## a-Si0.5Al0.36Ti0.14O1.82
r2SCAN+rVV10 results
remark: a learned potential made the glass
density: 2.706 g/cc
Young's modulus of elasticity: 89.9 GPa
average cation coordination number: 4.25
average bond distance: 1.720 Å
E_form: -3.05 eV/atom

## ZrSi2(001)/tetragonal MoO2(101) stack
r2SCAN+rVV10 results
ideal work of separation: 2.22 J m⁻²
minimum distance across the interface d_min: 1.67 Å

## CaClI (space group C2/m, No. 12)
r2SCAN+D3(BJ) results
atomic volume: 34.4 Å³ per atom

## AlCrW2O8 (space group P2/c, No. 13)
HSE06 results
calculated minimum direct band gap: 1.42 eV

## Fm-3m CaF2(111) on I41/amd Mo2N(101)
r2SCAN+rVV10 results
remark: this method missed its lab check
static relative permittivity of the film normal to the interface: 6.96

## Fe3Rh3Si2 (space group R3m, No. 160)
r2SCAN results
PDOS(E_F) of iron 3d orbitals per eV per atom of Fe: 0.65
PDOS(E_F) of rhodium 4d orbitals per eV per atom of Rh: 0.45
PDOS(E_F) of silicon 3p orbitals per eV per atom of Si: 0.21

## K2ZnSb(SH)S3 (space group P-1, No. 2)
HSE06 results
ε_∞: 4.01
n: 2.00
birefringence magnitude: 0.227
normal-incidence reflectance below the band gap: 0.112
clamped-ion polarisability: 26.7 Å³ per formula unit

## Sc2Mg3Ag4 (space group P-3m1)
r2SCAN results
modulus of elasticity in shear: 25.2 GPa
Young's modulus of elasticity: 67.7 GPa
Poisson's coefficient ν: 0.34
density: 5.67 g/cc
B: 72.4 GPa
universal anisotropy index A^U: 4.8

## Fe(TeO3)F (space group P2_1/c, No. 14), 300 K
r2SCAN+U results
50% thermal conductivity accumulation frequency: 50 cm⁻¹
90% thermal conductivity accumulation frequency: 175 cm⁻¹

## NaPb2InCl8 (space group P2/m, No. 10)
r2SCAN+rVV10 results
electron m* at 7° relative to [10−1]: 1.1 m_0
electron m* at 4° relative to [101]: 1.2 m_0
effective mass of electrons along the crystallographic b axis: 6.0 m_0

## ScCo3Si7 (space group R-3c, No. 167)
r2SCAN results
PDOS(E_F) of scandium 3d orbitals per eV per atom of Sc: 0.15
PDOS(E_F) of cobalt 3d orbitals per eV per atom of Co: 0.24
PDOS(E_F) of silicon 3p orbitals per eV per atom of Si: 0.082

## hafnium germanate (space group Cmmm, No. 65), +2% biaxial strain parallel to (001)
r2SCAN results
elastic strain energy: 10.46 meV/atom
average of the two in-plane principal stresses (tension taken as positive): 7.837 GPa

## lutetium scandium oxide (space group P6_3/mmc, No. 194)
r2SCAN results
modulus of elasticity in shear: 76.8 GPa
Young's modulus of elasticity: 200 GPa
Poisson's coefficient ν: 0.31
density: 6.80 g/cc
B: 170 GPa
universal anisotropy index A^U: 0.10

## periclase (magnesia), shear strain of +3% between the [001] and [110] directions
PBEsol results
elastic strain energy: 3.796 meV/atom
shearing stress (τ): 4.334 GPa

## DyCr2Ge2 (space group I4/mmm, No. 139)
r2SCAN results
atomic volume: 17.9 Å³ per atom

## ScHfPt2 (space group Cmcm)
r2SCAN results
Im ε_inter at ħω = 3 eV: 7.1
Im ε_inter at ħω = 5 eV: 14